DFT results

formula; symmetry; system; functional; depth of the dopant acceptor level from the nearest band edge [eV]
3C-SiC; F-43m; B on Si's site; derived from HSE06 and from a hydrogen-like model (on r2SCAN's band mass); 0.18